{"formula": "Ba2AgO2I2", "sg": "I4/mmm", "xc": "r2SCAN meta-GGA", "phonon-limited resistivity at room temperature along the most conductive direction (r2SCAN) [μΩ·cm]": 85.82, "ratio of the largest to the smallest principal resistivity calculated with r2SCAN": 373.83, "phonon contribution to the resistivity at 77 K (Ziman formula, r2SCAN meta-GGA) [μΩ·cm]": 15.88, "phonon-limited temperature coefficient of resistivity α (300 K) [% per K]": 0.39, "Drude momentum relaxation time at room temperature calculated with r²SCAN [fs]": 8.0, "unscreened plasma frequency ωp from the r²SCAN functional [eV]": 2.18}